Computed values

crystal; symmetry; functional; result
tetragonal La2Cu3Ga4Ge; P-4m2, No. 115; r2SCAN; formation energy -0.53 eV/atom
orthorhombic Rh4SnSb; Cmcm, No. 63; r2SCAN; "principal EFG component Vzz at the Sn site 4.05 ×10²¹ V/m²; ηQ(Sn) 0.19; principal EFG component Vzz at the Sb site 21.4 ×10²¹ V/m²; ηQ(Sb) 0.40; magnitude of CQ(Sb) 281 MHz; highest nuclear quadrupole resonance frequency of antimony 81.8 MHz"